DFT results

According to DFT-r2SCAN, Li₅O₄V (P-1) has a mean V spin magnetic moment including the spin polarization it induces of 1.94 Bohr magnetons.
According to r2SCAN+U, NiO₄Ta (P2/c) has a mean Ni spin magnetic moment including the spin polarization it induces of 1 Bohr magnetons.
At the DFT-r2SCAN level, AgBr₆K₂Mn (P2₁/c) shows a mean Mn spin magnetic moment including the spin polarization it induces of 3.99 Bohr magnetons.
At the DFT-r2SCAN level, O₄PRu (Cmcm) shows a mean Ru spin magnetic moment including the spin polarization it induces of 1 Bohr magnetons.